Simulation summary

DFT-LDA run on ordered HgMnS1.5Te0.5 in Pm finished: conventional cell volume = 168.2 Å³, number of atoms in the cell = 8, volume per atom = 21.02 Å³
r2SCAN+rVV10 run on LuBrF in R-3m finished: conventional cell volume (hexagonal axes, Z = 6) = 376.6 Å³, volume per atom = 20.92 Å³
SevenNet-0 (machine-learned potential) run on K4P3Br3 in Cm finished: conventional cell volume = 800.3 Å³, number of atoms in the cell = 20, volume per atom = 40.02 Å³
GFN1-xTB (tight binding) run on 2H-NbSe2 in P63/mmc (remark: doubtful: a label or description may not fit the structure that was computed) finished: conventional cell volume = 106.6 Å³, number of formula units Z = 2